- alpha-Al2O3 in R-3c, F on O's site next to La on Al's site: HSE06 (remark: some electrons of F_O–La_Al(-2) may be the host's own) pair binding energy ((F_O-La_Al) (q = -2) formed from F_O (q = -1) + La_Al (q = 0) + e⁻, energy released on pairing) 2.23 eV
- Ga2Rh3Sc in P-3m1: r²SCAN atomic volume 14.4 Å3/atom